DFT results

## GdMnO3 (space group Pnma)
DFT (r2SCAN) results
total magnetic moment: 3.0 μB per formula unit

## FeCoNi4 (space group Pmm2)
HISS results
remark: another spin order may be lower
total magnetic moment: 8.12 μB per formula unit

## hexagonal cerium(III) oxide
TM results
remark: other calculations of this phase find no net moment
total magnetic moment: 2.0 μB per formula unit

## CuPt3CrS5 (space group C2/m)
r²SCAN+rVV10 results
total magnetic moment: 0.00 μB per formula unit